Calculated properties

| crystal | symmetry | theory | states at the Fermi level [per eV per atom] |
|---|---|---|---|
| Y3Ni2Sn7 | Cmmm | r²SCAN | 0.30 |
| Co2 Ti3 Zr4 | C2/m | r²SCAN | 0.92 |
| Co3 In16 La4 | P4/mmm | r²SCAN | 0.27 |
| Co2 Rh1 Ti5 Zr2 | P4/mbm | r²SCAN | 0.91 |
| Zr5AgGe3 | P63/mcm | r²SCAN | 0.38 |
| In1 La1 Pt1 Rh1 | P-3m1 | r²SCAN | 0.53 |
| Pd2Pt8Sb | C2/m | r²SCAN | 1.18 |
| Ga8 Mg1 Zn6 | R-3 | r²SCAN | 0.30 |
| Fe1 Ga2 Nb6 | P-62m | r²SCAN | 0.60 |
| Ba2Pd3PtAs4 | P-4m2 | r²SCAN | 0.56 |
| Y2NiPt2 | Immm | r²SCAN | 0.80 |
| Ca6As2ON | P4/mmm | r²SCAN | 0.27 |
| Pt9ZnGa2 | P4/mmm | r²SCAN | 0.74 |
| Ca1 La2 Ni6 Pt3 | R-3m | r²SCAN | 0.53 |
| Ca1 Sb2 Zr1 | R3m | r2SCAN+rVV10 | 0.26 |
| Ca1 Sn4 | Imma | r²SCAN | 0.43 |
| Pd1 Pt3 Sb8 | R-3 | r²SCAN | 0.13 |
| Mg1 Pd14 Zn1 | P4/mmm | r²SCAN | 1.26 |
| Ni1 Rh1 Sn1 Ti1 | I-4m2 | r²SCAN | 0.19 |
| Remeika phase La₃Co₄Sn₁₃ | - | r²SCAN | 0.35 |
| Ti4RhC2Se | P-6m2 | r²SCAN | 0.30 |
| NiVTe | P-3m1 | r2SCAN+rVV10 | 0.74 |
| BaPtSnSi2 | I4mm | r²SCAN | 0.35 |
| Am2 Mn3 S12 Sb4 | C2/m | r²SCAN | 0.43 |